Computed values

When BaZn2(AsO4)2 [P21/c] (temperature: 300, mass of: Ba, mass: 24.3) is calculated with Boltzmann equation in r2SCAN, with Ba's mass set to 24.3, the average frequency-normalised phonon broadening at 300 K from Boltzmann transport in r2SCAN with a modified mass for one element is 4.60 %, the relative coherence contribution to the lattice thermal conductivity at 300 K (BTE, r2SCAN, one element's mass changed) is 31.31 %, the relative weight of four-phonon processes in the scattering of heat-conducting phonons at 300 K after changing the mass of one atomic species (r2SCAN Boltzmann transport) is 34.2 % and the phonon MFP at 50% κL accumulation at 300 K from the r2SCAN BTE with the atomic mass of one element modified is 24.5 nm.